Simulation summary

With PET-OMAD-S (machine-learned potential), we obtain for scheelite-type lutetium orthovanadate a unit-cell volume (Z = 4) of 271.4 Å³ and a volume per atom of 11.31 Å³.

With LDA, we obtain for A15 SnV3 a cell volume V (Z = 2) of 114.4 Å³ and a volume per atom of 14.30 Å³.

Calculations on CuKS3Zr (space group Cmcm) with PBE yield a unit cell volume (Z = 4) of 530.6 Å³.

With r2SCAN, we obtain for AsP3Sc8Te3 (space group R-3m) a unit cell volume (hexagonal axes, 45 atoms) of 1026 Å³.

Calculations on BiOSe (space group I4/mmm) with r2SCAN yield a unit cell volume of 247.9 Å³ and a number of formula units Z of 4.

Calculations on sodium bismuth sulfide (space group I41/amd) with PET-OMat-S (machine-learned potential) yield a cell volume V (16 atoms) of 384.5 Å³ and a volume per atom of 24.03 Å³.

With PET-OMAD-S (machine-learned potential), we obtain for potassium arsenide (space group P63/mmc) a volume of the conventional unit cell (8 atoms) of 291.9 Å³.

With PBE, we obtain for GaInO3 (space group R32) a cell volume (hexagonal axes, 30 atoms) of 348.4 Å³.

With PBEsol+D3(BJ), we obtain for Au3K3P2 (space group R-3m) a unit cell volume (hexagonal axes) of 578.3 Å³ and a number of atoms in the cell of 24.

Calculations on Au4Mo3Ru4Ta (space group Imm2) with PBEsol yield a unit cell volume (24 atoms) of 373.6 Å³.

Calculations on Ge7Si4Sn5 (space group P3m1) with GFN1-xTB (tight binding) yield a cell volume (16 atoms) of 417.7 Å³.

Calculations on BrCs2I3Sn (space group Immm) with PET-OMat-S (machine-learned potential) yield a cell volume (14 atoms) of 724.8 Å³ and a volume per atom of 51.77 Å³.

Calculations on Br6MgNpTl (space group P-31c) with r2SCAN+U yield a unit cell volume of 652.5 Å³ and a number of formula units Z of 2.

With PET-OMAD-S (machine-learned potential), we obtain for Ba2Ca3Sr2 (space group P-1) a volume of the conventional unit cell of 334.0 Å³, a number of atoms in the cell of 7 and a volume per atom of 47.71 Å³.

Calculations on C16H22N2O4S (space group P1) with r2SCAN+rVV10 yield a conventional cell volume of 409.1 Å³ and a number of formula units Z of 1.

With rVV10, we obtain for Cl2GeY2 (space group R-3m) a cell volume V (hexagonal axes) of 398.2 Å³, a number of formula units Z of 3 and a volume per atom of 26.55 Å³.